Computed values

- cubic CdY2O4 in Fd-3m, #227: PBE magnetic moment 0.00 μB/formula unit
- Tl2HgCl4 in P4/mmm: r2SCAN+rVV10 magnetic moment 0.00 μB/formula unit
- tetragonal MnBa2O4 in I4/mmm, #139: PBEsol (remark: not the ground state) magnetic moment 3.00 μB/formula unit
- tetragonal Fe3H in P4/nmm, #129: r2SCAN magnetic moment 7.8 μB/formula unit
- rhombohedral Fe4Ti3Mg in R-3m, #166: AM05 (remark: another spin order may be lower) magnetic moment 1.71 μB/formula unit
- orthorhombic Ni3Pd3Fe2 in Pmmm, #47: GAM magnetic moment 9.61 μB/formula unit
- tetragonal GaHf4ScSb2 in I4/mcm, #140: r2SCAN+rVV10 magnetic moment 0.28 μB/formula unit
- tetragonal HfZn2GeO6 in P4_2/mcm, #132: r2SCAN magnetic moment 0.00 μB/formula unit
- trigonal SnH6C2P2O6 in P31c, #159: r2SCAN+rVV10 magnetic moment 0.00 μB/formula unit
- Zr3Rh4Ga8 in Fm-3m: r2SCAN magnetic moment 0.00 μB/formula unit
- Mn2Au2O5 in P-1: r2SCAN+U magnetic moment 0.00 μB/formula unit
- orthorhombic La4Sr3Ge13 in Cmcm, #63: PBEsol magnetic moment 0.00 μB/formula unit